Compound  Symmetry  Theory  Lattice vibrational entropy at 50 K [J/(mol K)]  Lattice vibrational entropy at 100 K [J/(mol K)]  Lattice vibrational entropy at 200 K [J/(mol K)]  Lattice vibrational entropy at 298 K [J/(mol K)]  Lattice vibrational entropy at 600 K [J/(mol K)]  Lattice vibrational entropy at 1000 K [J/(mol K)]  measured
Cu3AsSe4  I-42m  r²SCAN  43.2  117.6  230.4  304.8  440.8  542.4  standard entropy 325 J/(mol K) (298 K, EMF)
CaTi2O4-type magnesium chromite (MgCr2O4)  -  r²SCAN+U  2.8  15.4  58.1  102.2  204.4  288.4  MgCr2O4 (picrochromite, Fd-3m): standard entropy 118.3 J/(mol K) (298 K)
calcium carbonate-IIIb (CaCO3)  -  r²SCAN  5.0  22.5  59.5  88.0  152.5  208.5  CaCO3 (calcite, R-3c): standard entropy 91.7 J/(mol K) (single crystal, 298 K)
lanthanum oxyselenide (La2O2Se)  P-3m1  r²SCAN  12.5  45.5  104.0  146.5  228.5  291.0  -
La2OSeF2  R-3m  r²SCAN  15.6  55.2  125.4  177.0  276.0  351.0  -
ZnPtF6  R-3  r²SCAN  16.0  54.4  129.6  189.6  314.4  412.8  -
CdZn4Se4S  Imm2  r²SCAN  49  134  270  361  530  656  -
BaPtAsO6  P312  r²SCAN  18.9  54.9  125.1  185.4  318.6  427.5  -
Heusler ScNi2Sn  -  r²SCAN  14.0  48.4  103.6  140.4  208.0  258.8  -
gold(I) fluoride (AuF)  P21/m  r²SCAN+rVV10  9.2  23.6  47.4  64.4  97.4  122.4  -
BaMoO4  I41/amd  r²SCAN  21.0  57.0  115.8  159.0  248.4  320.4  BaMoO4 (I41/a): standard entropy 33 cal/(mol K) (298 K)
NaTmS2  R-3m  r²SCAN  11.6  39.6  90.4  126.0  193.2  243.6  -
aluminum tantalate (AlTaO4)  C2/m  r²SCAN  3.6  18.0  56.4  93.6  178.2  249.6  -
Sn4S5  I4/m  r²SCAN+rVV10  51.3  142.2  273.6  358.2  512.1  626.4  -
Rb2CeO3  C2/m  r²SCAN  27.0  70.2  141.0  192.0  291.0  366.0  -
Na3VOS3  Cmc21  r²SCAN  24.8  80.0  172.8  239.2  368.0  468.0  -
Li3CrO4  P212121  r²SCAN+U  5.6  24.8  77.6  128.0  243.2  339.2  -
PbTa4O11  R32  r²SCAN  35  101  230  341  578  771  -
BaZn2Al2  I4/mmm  r²SCAN  21.5  66.5  136.5  182.5  267.5  331.0  -
HgCd4S5  R3m  r²SCAN+rVV10  84  167  297  386  553  679  -
Gd2BiO2  I4/mmm  r²SCAN  27.0  64.0  120.0  161.0  241.5  303.5  -
Ba5OSe4  I4  r²SCAN+rVV10  83  200  353  449  621  748  -
Na2Ca3Si3O10  C2/c  r²SCAN  14  68  202  315  571  783  -
Ag6CrF12  R-3  r²SCAN  95  239  471  635  948  1186  -